Q: What does HSE06, with the vacuum from r²SCAN+rVV10 give for PbCu2SiS4(110) [Pmn2_1] (against: CdTe)?
A: The surface IP (HSE06) is 4.95 eV and the surface HSE06 electron affinity is 2.80 eV.

Q: What does PBEsol give for Hf2TiSi3 [P-3m1]?
A: The lowest optical phonon frequency at Γ (imaginary shown as negative) is 112.1 1/cm, the basal-plane ρe-ph at 300 K is 23.54 μΩ·cm, the phonon contribution to the c-axis resistivity at 300 K is 16.36 μΩ·cm, the electron-phonon coupling parameter is 0.129 and the electronic mean free path ℓ at 300 K is 25.25 nm.

Task: estimate the r2SCAN result for ordered Hf0.5Ti0.5N [R-3m].
Answer: formation energy per atom -1.97 eV/atom

Q: What does r²SCAN with spin-orbit coupling give for Pt2SeCl2 [I-4m2]?
A: The Eg (r2SCAN+SOC) is 0.83 eV.